| formula | symmetry | theory | theoretical E_gap [eV] |
|---|---|---|---|
| cobalt iron titanium sulfide (CoFeTi4S8) | P-1 | HSE06 | 0.3 |